DFT results

With r2SCAN meta-GGA, we obtain for La4CoSn in F-43m a unit-cell volume of 2840 Å³ and a number of formula units Z of 16.